Simulation summary

Calculations on substitutional fluorine on the oxygen site (F_O) in T-YTaO4 (No. 88) with r2SCAN with HSE06 band edges yield a zero phonon line (hole capture at charge 0) of 4.92 eV, a relaxation energy (hole capture at charge 0) of 1.04 eV, a mean phonon energy (hole capture at charge 0) of 74 meV, a lower bound on the Huang Rhys factor (hole capture at charge 0) of 14.0, a classical barrier to nonradiative capture (hole capture at charge 0) of 3.64 eV and an emission peak if radiative (hole capture at charge 0) of 3.89 eV. With r2SCAN+rVV10 with HSE06 band edges, we obtain for a sulfur antisite on the silicon site (S_Si) in SiS2 (No. 14) a zero phonon line (hole capture at charge -1) of 2.56 eV, a relaxation energy (hole capture at charge -1) of 0.81 eV, a mean phonon energy (hole capture at charge -1) of 26 meV, a lower bound on the Huang Rhys factor (hole capture at charge -1) of 31.0, a classical barrier to nonradiative capture (hole capture at charge -1) of 0.93 eV and an emission peak if radiative (hole capture at charge -1) of 1.74 eV.